First-principles data

DFT-r2SCAN gives Li4Zn2(CN2)2C (space group No. 119) (element: C) a mean screening shift of the C 1s core level of 0.46 eV.